Computed values

Task: estimate the DFT-r2SCAN result for C11b MoGe2.
Answer: length of lattice vector a 3.319 Å, c-axis length 8.194 Å, density 8.877 g cm⁻³ and average nearest-neighbor distance 2.664 Å
When it is measured, a = 3.313, c = 8.195 Å (β, X-ray diffraction) and the density is 8.91 g/cm³ (β, MoSi2 type, X-ray).

Task: estimate the vdW-DF-cx result for Nd2Zr2O7 (space group Fd-3m).
Answer: length of lattice vector a 10.667 Å
Experimentally, Nd2Zr2O7 (Fd-3m) has a = 10.67 Å (pyrochlore).